crystal & symmetry & method & VB1–VB2 splitting [eV] \\
\hline
monoclinic TlUO$_2$(HSeO$_3$)(SeO$_3$) & P2$_1$/c & r2SCAN & 0.00 \\
C13H13Br3O3 & P-1 & r2SCAN+rVV10 & 0.01 \\
Sr2InNbO6 & Fm-3m & r2SCAN & 0.00 \\
monoclinic CsTb$_5$S$_8$ & C2/m & r2SCAN+rVV10 & 0.00 \\
trigonal Cs$_3$KPo$_2$O$_6$ & P$\bar{3}$m1 & r2SCAN+rVV10 & 0.00 \\
Sr2ZnMoO6 & C2/m & r2SCAN & 0.01 \\
rhombohedral Ca$_3$PbCl$_8$ & R$\bar{3}$m & r2SCAN+rVV10 & 0.68 \\
monoclinic Zr$_2$PdPtSn$_2$ & Pm & r2SCAN & 0.00 \\
monoclinic BaAgBiTe$_3$ & P2$_1$/m & r2SCAN+rVV10 & 0.29 \\
BaLa4Ti4O15 & P3c1 & r2SCAN & 0.00 \\
Cs6Te2Se & Immm & r2SCAN+rVV10 & 0.00 \\
tetragonal BaSrS$_2$ & P4/nmm & r2SCAN+rVV10 & 0.00 \\
tetragonal CsBrCl & I4/mmm & r2SCAN+rVV10 & 0.04 \\
tetragonal K$_2$VPN$_4$ & I$\bar{4}$ & r2SCAN & 0.00 \\
orthorhombic CsCdScO$_3$ & Cmcm & r2SCAN & 0.00 \\
monoclinic NaAlP & C2/m & r2SCAN & 1.26 \\
rhombohedral MgCdTe$_2$ & R3m & r2SCAN+rVV10 & 0.00 \\
monoclinic K(F$_2$)$_2$(HF$_2$) & C2/m & r2SCAN & 0.00 \\
triclinic C$_{22}$H$_{40}$N$_2$O$_4$ & P$\bar{1}$ & r2SCAN+rVV10 & 0.02 \\
orthorhombic CuP$_4$S$_3$I & Cmce & r2SCAN+rVV10 & 0.04 \\
monoclinic Al$_2$Ge$_2$O$_7$ & C2/m & r2SCAN & 0.03 \\
tetragonal Li$_2$BeBr$_4$ & I$\bar{4}$2m & r2SCAN+rVV10 & 0.20 \\
orthorhombic K$_3$NaS$_2$ & Ibam & r2SCAN+rVV10 & 0.00 \\
K8Br5Cl3 & R-3m & r2SCAN+rVV10 & 0.00 \\